DFT results

r²SCAN gives Cs2Al2O(AsO4)2 (P-1, no. 2) a magnitude of e²qQ/h at the Al site of 8.67 MHz, a highest nuclear quadrupole resonance frequency of aluminum of 2.60 MHz, a Vzz at the As nucleus of -10.4 ×10²¹ V/m², a η of the EFG at As of 0.08, a magnitude of e²qQ/h at the As site of 78.1 MHz and a highest nuclear quadrupole resonance frequency of arsenic of 39.1 MHz. r²SCAN gives Na2PuSe2S (C2/m, no. 12) a theoretical smallest direct band-gap energy Eg,dir of 0.53 eV and a theoretical Eg^SOC of 0.40 eV. r²SCAN predicts that Ba2SrYO4 (P2/m, no. 10) has a C46 of 3.0 GPa. r²SCAN gives LaHfPd6 (P4/mmm, no. 123) a real dielectric function ε1(633 nm) of 29 and an optical dielectric constant (imaginary part, 633 nm) of 26. r²SCAN gives Sr2IrCu3Sn4 (P-4m2, no. 115) an average Bader volume per Sr atom of 19.3 Å3, an average Bader volume per Ir atom of 26.6 Å3, an average Bader volume per Cu atom of 18.2 Å3 and an average Bader volume per Sn atom of 25.6 Å3. r²SCAN with HSE06 band edges predicts that Sn_In in wolframite-type indium orthovanadate (remark: further charges may be stable) has a no-phonon line energy for hole trapping by the defect in charge state 0 of 2.69 eV, a lattice relaxation energy for hole capture by the 0 charge state of 0.42 eV, a mean phonon energy ħω for hole capture at q = 0 of 79 meV, a lower bound on the HR factor for hole capture at charge 0 of 5.3, a classical barrier height Eb for nonradiative h⁺ capture at q = 0 of 3.11 eV and a photoluminescence peak energy for radiative recombination of a valence-band hole with the defect in charge state 0 of 2.27 eV. r²SCAN gives LaPd2Au (P4/mmm) a wavenumber of the lowest-lying optical phonon at the Brillouin zone centre (negative if imaginary) of 68.83 cm^-1. r²SCAN+D3(BJ) gives SnPt2S2Se4 (P3m1, no. 156) (-1.2% strain applied along the [1-100] axis) a strain-induced change in total energy of 1.190 meV per atom and a longitudinal stress in uniaxial tension (+) or compression (−) of -1.481 GPa. r²SCAN predicts that KV2TeO8 (C2/m, no. 12) has a Vzz at the K nucleus of -2.20 ×10²¹ V/m², a η of the EFG at K of 0.31, a magnitude of e²qQ/h at the K site of 3.20 MHz, a highest nuclear quadrupole resonance frequency of potassium of 1.63 MHz, a Vzz at the V nucleus of 2.68 ×10²¹ V/m² and a η of the EFG at V of 0.48. r²SCAN with HSE06 band edges gives Zr3Fe on 4H-SiC(0001) (remark: this method failed its lab check) a Schottky barrier to the conduction band of 1.30 eV and a Schottky barrier to the valence band of 1.83 eV. r²SCAN predicts that non-crystalline Ta-N (33 at.% N, balance Ta) (remark: a learned potential made the glass; some cells are partly ordered) has a specific heat capacity in the harmonic approximation at 500 K of 0.185 J g⁻¹ K⁻¹ and a specific heat capacity in the harmonic approximation at 600 K of 0.189 J g⁻¹ K⁻¹. r²SCAN gives ZrTaW4 (F-43m, no. 216) an absorptive part of the interband relative permittivity at 0.5 eV of 13, an absorptive part of the interband relative permittivity at 0.75 eV of 14, an absorptive part of the interband relative permittivity at 1 eV of 16, an absorptive part of the interband relative permittivity at 1.25 eV of 19, an absorptive part of the interband relative permittivity at 1.5 eV of 30 and an absorptive part of the interband relative permittivity at 2 eV of 32.